Computed values

L12 NbRh₃ by PET-OMat-S (machine-learned potential) → unit cell volume (4 atoms) 59.25 Å³
hexagonal AuCaSb (P6₃mc) by r2SCAN+rVV10 → volume of the unit cell (Z = 2) 146.3 Å³